Formula  Symmetry  Functional  Result
thallous iodate (TlIO$_3$)  R3m, No. 160  DFT-LDA  conventional cell volume (hexagonal axes, 15 atoms) 247.1 Å³; volume per atom 16.47 Å³
PbPTe$_3$  R$\bar{3}$, No. 148  HSE06+D3  cell volume V (hexagonal axes) 936.9 Å³; number of atoms in the cell 30; volume per atom 31.23 Å³